Computed values

GGA-PBE run on MnRuCo2Pt2Ni2 [No. 123] finished: cell length a = 3.780 Å, length of lattice vector c = 14.42 Å, crystal density = 12.60 g/cm³, average distance from each atom to its closest neighbor = 2.543 Å, shortest Ru–neighbor distance in the first coordination shell = 2.458 Å, longest Ru–neighbour distance in the first coordination sphere = 2.765 Å
G0W0 with spin-orbit coupling run on Tl2Se3Cl2 [C2] finished: calculated electronic band gap = 2.62 eV
r2SCAN+rVV10 run on K2GaAs2 [No. 62] finished: crystal density = 3.36 g/cm³, energy above the lowest-energy combination of other phases = -12 meV/atom, atomization energy per atom = 2.82 eV per atom
r²SCAN run on SrAlSi [No. 187] finished: in-plane ρλ product = 17.14 10⁻¹⁶ Ω m², c-axis resistivity scaling figure of merit (ρ_0λ) = 28.51 10⁻¹⁶ Ω m²
r²SCAN run on LiLuOF2 [No. 11] finished: calculated minimum direct energy gap = 5.21 eV
GGA-PBEsol run on AuCu3-type YIn3 [Pm-3m], at 8 GPa finished: density of states N(E) averaged over approximately E_F ± 0.2 eV = 0.436 states/eV per atom, intraband plasma frequency ω_p (isotropic average) = 6.510 eV, ρ_0λ averaged over transport directions = 10.74 10⁻¹⁶ Ω m²
r²SCAN run on MgFe2B2 [No. 139] finished: atomic volume = 10.0 Å3/atom
r²SCAN run on LaBi [Fm-3m] finished: atomic volume = 37.0 Å3/atom
r²SCAN run on Na2IrO3 [No. 71] finished: crystal density = 6.44 g/cm³, atomization energy per atom = 4.23 eV per atom, density of states at the Fermi level = 0.164 per eV per atom
GGA-PBE run on FeCoPtPdNi8 [No. 6] finished: crystal density = 10.36 g/cm³, average distance from each atom to its closest neighbor = 2.466 Å, cell length a = 5.131 Å, b-axis lattice constant = 3.592 Å, length of lattice vector c = 8.097 Å, ∠(a, c) of the conventional cell = 107.9 °
LDA run on CrSBr [No. 59], freestanding sheet, number of layers: 1 finished: cleaving energy = 0.16 J/m^2
r²SCAN run on KNaMnI4 [No. 81] finished: calculated electronic band gap = 3.21 eV
r2SCAN+rVV10 run on KNbS3 [No. 63] finished: magnetization M = 0.00 μB per atom
r2SCAN+rVV10 run on BiCdO2I [C2/m] finished: crystal density = 7.63 g/cm³, atomization energy per atom = 3.37 eV per atom
GFN1-xTB (tight binding) run on diamond (C), uniaxial strain ∥ [001]: -0.8% finished: effective mass of electrons = 0.37 m₀; vs measured: unstrained C (diamond, Fd-3m): electron mass 0.386 m_e (single crystal, conductivity, time-resolved cyclotron resonance)
LDA run on BaSrHf2O6 [No. 225] finished: ΔE_f = -3.78 eV per atom
r²SCAN run on LiMg2IO6 [No. 146] finished: magnetization M = 0.00 μB per atom
r²SCAN run on CeZnSi [No. 194] finished: crystal density = 6.00 g/cm³, atomization energy per atom = 4.04 eV per atom, density of states at the Fermi level = 0.90 per eV per atom
PET-OMat-S (machine-learned potential) run on CoPtNiAl3 [No. 99] finished: bulk modulus = 172 GPa
GGA-PBEsol run on Cu [No. 225], ε_biax = +1.6% in the (001) plane, all other strains zero finished: in-plane ρλ product = 6.639 10⁻¹⁶ Ω m², c-axis resistivity scaling figure of merit (ρ_0λ) = 6.695 10⁻¹⁶ Ω m², ΔE vs. the undeformed cell = 5.981 meV/atom, mean in-plane stress σ_∥ (positive = tensile) = 5.087 GPa
LDA run on AuCu5Br6 [P3m1] finished: hole effective mass (harmonic mean over directions) = 0.547 m₀
r2SCAN run on GaAs–30% AlAs solid solution with 10^18 cm⁻³ Mg doping, grown at 800 °C (anion share 0.5) (remark: an upper limit) finished: log₁₀ of the concentration of compensating charges in cm⁻³ = 12
r2SCAN+U run on Ba4YMn3O12 [No. 166] finished: atomic volume = 13.9 Å3/atom
r²SCAN run on RbAlF4 [P4/mmm] finished: mean energy of the filled rubidium p states = -6.80 eV